When L12-ordered CoNi3 is calculated with PBE, the total magnetic moment is 3.73 μB per formula unit.

When Ta3In (P4/nmm) is calculated with r2SCAN, the total magnetic moment is 0.00 μB per formula unit.

We ran r2SCAN on Re3CoSi4 (R3) and found that its total magnetic moment is 0.00 μB per formula unit.

When Lu(OH)3 (Pm) is calculated with r2SCAN+D4, the total magnetic moment is 0.00 μB per formula unit.

We ran r2SCAN+U on Mg2NiWO6 (P2_1/c) and found that its total magnetic moment is 0.00 μB per formula unit.

We ran LDA on Mg6Nb21C26 (Fm-3m) and found that its total magnetic moment is 0.00 μB per formula unit.

When LiZr10CoPd10Pb10 (C222) is calculated with PBEsol (remark: the magnetic order is undecided), the total magnetic moment is 0.00 μB per formula unit.

We ran r2SCAN+rVV10 on Li6Mg5In4Cl20 (P21/c) and found that its total magnetic moment is 0.00 μB per formula unit.

We ran PBE+D3(BJ) on VHfTaSe6 (R3) (remark: another spin order may be lower) and found that its total magnetic moment is 1.73 μB per formula unit.

We ran HSEsol on perovskite SmCrO3 (remark: in its own antiferromagnetic order; 4f moments left out) and found that its total magnetic moment is 0.00 μB per formula unit.

We ran PBEsol on Rb2RhCo2S4 (Fmmm) and found that its total magnetic moment is 3.00 μB per formula unit.

When Ag2MnCrF7 (Imma) is calculated with r2SCAN (remark: another spin order may be lower), the total magnetic moment is 8.00 μB per formula unit.

When Be9Al22Si9As40 (P2) is calculated with HSE06, the total magnetic moment is 0.00 μB per formula unit.

When BeScAlTiO6 (P212121) is calculated with r2SCAN, the total magnetic moment is 0.00 μB per formula unit.

We ran HSE06 on NaCl-type TmAs (remark: other calculations of this phase find no net moment) and found that its total magnetic moment is 1.67 μB per formula unit.

When Y-124 (Ba2YCu4O8) is calculated with r2SCAN, the total magnetic moment is 0.00 μB per formula unit.

We ran r2SCAN+rVV10 on Rb3Re2OBr10 (I4/mmm) and found that its total magnetic moment is 0.00 μB per formula unit.

We ran HSE06 on Li10SiP2S12 (P4_2mc) and found that its total magnetic moment is 0.00 μB per formula unit.

When Na3Fe2SbO6 (C2/m) is calculated with r2SCAN+U, the total magnetic moment is 0.00 μB per formula unit.

When Mn2PaTaO8 (Imm2) is calculated with r2SCAN+U, the total magnetic moment is 8.00 μB per formula unit.

We ran r2SCAN+U+rVV10 on Bi2CoSnO6 (R-3m) and found that its total magnetic moment is 0.00 μB per formula unit.

When BaMgSbF (P4/nmm) is calculated with r2SCAN, the total magnetic moment is 0.00 μB per formula unit.

When Mn2Co4GaP (R-3m) is calculated with r2SCAN, the total magnetic moment is 10.01 μB per formula unit.

We ran r2SCAN+rVV10 on Cs3SeS4 (P1) and found that its total magnetic moment is 0.00 μB per formula unit.

We ran r2SCAN+rVV10 on HfNi2Al5 (I4/mmm) and found that its total magnetic moment is 0.00 μB per formula unit.

We ran PBEsol on Zr8Fe4B (Fd-3m) (remark: the magnetic order is undecided) and found that its total magnetic moment is 0.00 μB per formula unit.

When AcGaN (R-3m) is calculated with r2SCAN, the total magnetic moment is 0.00 μB per formula unit.

When Ti3FeAs2 (Pmc2_1) is calculated with r2SCAN, the total magnetic moment is 0.00 μB per formula unit.

When antiperovskite Fe3SnC is calculated with r2SCAN, the total magnetic moment is 0.00 μB per formula unit.

We ran HSE06 on Li2SrCrO4 (I-42m) (remark: other calculations of this phase find no net moment) and found that its total magnetic moment is 2.0 μB per formula unit.

We ran r2SCAN+rVV10 on Ca2Mg2As2O (I4/mmm) and found that its total magnetic moment is 0.00 μB per formula unit.

When CaBe2P2 (P-3m1) is calculated with HSE06, the total magnetic moment is 0.00 μB per formula unit.